Computed values

Q: What does SCAN+rVV10 give for RhSeSO8 [Cm] (at 8 GPa)?
A: The calculated Eg is 0.0 eV.

Q: What does HSE06 + spin-orbit coupling give for Ba3AsN [P63/mmc]?
A: The 900 K intrinsic carrier concentration is 8e+15 per cm³.